With HSE, we obtain for NbB4 in Immm, orthorhombic a unit-cell volume of 89.94 Å³ and a number of formula units Z of 2.
With r²SCAN+rVV10, we obtain for ordered MgTe0.5Se0.5 in P6_3/mmc, hexagonal a unit-cell volume of 184.9 Å³, a number of atoms in the cell of 8 and a volume per atom of 23.11 Å³.
With r²SCAN+rVV10, we obtain for Sn3Ge2Br8 in P3m1, trigonal a unit-cell volume of 423.8 Å³, a number of atoms in the cell of 13 and a volume per atom of 32.60 Å³.
With r²SCAN, we obtain for Ag2AuIn5Bi in Ima2, orthorhombic a unit-cell volume (Z = 4) of 834.1 Å³ and a volume per atom of 23.17 Å³.
With SevenNet-l3i5 (machine-learned potential), we obtain for La2CoTiO6 in Fm-3m a unit-cell volume of 491.7 Å³ and a number of atoms in the cell of 40.
With GGA-PBE, we obtain for W3Si4Ge2 in Fmm2 a unit-cell volume of 513.9 Å³, a number of formula units Z of 4 and a volume per atom of 14.28 Å³.
With r²SCAN, we obtain for Ag3GeS4 in I-42m, tetragonal a unit-cell volume of 357.8 Å³ and a number of atoms in the cell of 16.
With GGA-PBE, we obtain for indium niobate (InNbO4) in Cmmm, orthorhombic a unit-cell volume (12 atoms) of 154.8 Å³ and a volume per atom of 12.90 Å³.
Calculations on scandium oxide (Sc2O3) in R-3, rhombohedral with r²SCAN yield a unit-cell volume (hexagonal axes, Z = 6) of 369.0 Å³.
Calculations on Pb4SnSTe4 in R-3m, rhombohedral with r²SCAN+rVV10 yield a unit-cell volume (hexagonal axes, Z = 3) of 958.7 Å³ and a volume per atom of 31.96 Å³.
With DFT-LDA, we obtain for CoNi2Si6 in Immm, orthorhombic a unit-cell volume (Z = 2) of 225.3 Å³ and a volume per atom of 12.51 Å³.
Calculations on Ni2MnFe in P4/mmm with MEAM (force field) yield a unit-cell volume (4 atoms) of 46.37 Å³.
Calculations on Mg2SnS4 in P-3m1, trigonal with GGA-PBEsol yield a unit-cell volume (14 atoms) of 300.8 Å³.
With r²SCAN, we obtain for FeB-type hafnium monosilicide a unit-cell volume (Z = 4) of 135.4 Å³.
With GAM, we obtain for AlGa3P2N2 in I4/mmm a unit-cell volume of 213.9 Å³ and a number of formula units Z of 2.
Calculations on buetschliite (K2CaC2O6) with DFT-LDA yield a unit-cell volume (hexagonal axes) of 420.2 Å³, a number of formula units Z of 3 and a volume per atom of 12.73 Å³.